* tetragonal BaNb4O6(001)/cubic BeS(110) interface: r²SCAN+rVV10 shortest distance across the interface 2.72 angstrom, interface dipole -0.972 eV
* rhombohedral Bi(0001)/cubic ZnS(100) interface: r²SCAN+rVV10 shortest distance across the interface 2.82 angstrom, interface dipole -0.693 eV
* hexagonal Pt2B(0001)/half-Heusler TaRuSb(110) interface: r²SCAN+rVV10 shortest distance across the interface 2.65 angstrom, interface dipole 1.32 eV
* tetragonal Cu2ZnSiTe4(110)/cuprite Cu2O(110) interface: r²SCAN+rVV10 shortest distance across the interface 1.86 angstrom
* hexagonal TaB2(0001)/orthorhombic YFeO3(110) interface: r²SCAN+rVV10 shortest distance across the interface 1.96 angstrom, interface dipole 1.87 eV
* P41212 SiO2(001) on Fm-3m PbSe(100): r²SCAN+rVV10 shortest distance across the interface 2.23 angstrom
* R-3m MoB2(10-14) on R-3m KLaO2(10-14): r²SCAN+rVV10 shortest distance across the interface 1.98 angstrom, interface dipole 3.39 eV
* hexagonal Zr3Al3C5(0001)/CaFe2O4-type SrIn2O4(100) interface: r²SCAN+rVV10 shortest distance across the interface 1.81 angstrom, interface dipole -0.54 eV
* cubic C(110)/hexagonal CaIn2P2(0001) interface: r²SCAN+rVV10 shortest distance across the interface 2.28 angstrom
* I4/mmm VNi3(001) on I41md TaAs(001), fit 2: r²SCAN+rVV10 shortest distance across the interface 2.37 angstrom
* bcc Nb(110)/enargite Cu3AsS4(010) interface: r²SCAN+rVV10 shortest distance across the interface 2.42 angstrom, interface dipole -0.53 eV
* tetragonal TiSb2(112)/rhombohedral RbSmS2(10-14) interface: r²SCAN+rVV10 shortest distance across the interface 2.41 angstrom, interface dipole 1.10 eV
* bcc Li(100)/tetragonal TaP(001) interface: r²SCAN+rVV10 shortest distance across the interface 2.44 angstrom, ΔΦ (Li relative to TaP) -1.53 eV
* cubic GaP(111)B/InSe(0001) (P-6m2) interface: r²SCAN+rVV10 shortest distance across the interface 3.64 angstrom, interface dipole 0.18 eV
* cubic RuAl(110)/rhombohedral Sb2Te3(0001) interface: r²SCAN+rVV10 shortest distance across the interface 2.61 angstrom, interface dipole 0.32 eV
* zinc-blende ZnTe(100)/rhombohedral Ba2BiSbO6(01-12) interface, coincidence cell 3: r²SCAN+rVV10 shortest distance across the interface 1.89 angstrom
* hexagonal NiAs(10-10)/pyroxene-type BiGaO3(001) interface: r²SCAN+rVV10 shortest distance across the interface 1.82 angstrom, interface dipole 0.614 eV
* α-Mg3Sb2(10-11)/cubic SiC2N4(111) interface: r²SCAN+rVV10 shortest distance across the interface 2.08 angstrom
* P6/mmm AlB2(0001) on Fm-3m Mg2Sn(111): r²SCAN+rVV10 shortest distance across the interface 2.36 angstrom, interface dipole 2.21 eV
* Pn-3m SiC2N4(111) on R-3c Al2O3(0001): r²SCAN+rVV10 shortest distance across the interface 1.64 angstrom
* trigonal HfTe2(0001)/rhombohedral Ag3AsSe3(11-20) interface: r²SCAN+rVV10 shortest distance across the interface 2.82 angstrom, interface dipole -0.202 eV
* hexagonal Ta2GaC(0001)/trigonal Li2CeP2(0001) interface: r²SCAN+rVV10 shortest distance across the interface 2.49 angstrom, interface dipole 2.23 eV
* C40 TaGe2(10-10)/orthorhombic BaTiO3(010) interface: r²SCAN+rVV10 shortest distance across the interface 1.87 angstrom, interface dipole 0.38 eV
* fcc Cu(111)/rhombohedral RbErS2(0001) interface: r²SCAN+rVV10 shortest distance across the interface 3.33 angstrom, interface dipole 3.00 eV